Simulation summary

Calculations on NbHTeSe (space group R3m) with r²SCAN+rVV10 yield an energy offset between the first and second valence bands of 0.25 eV.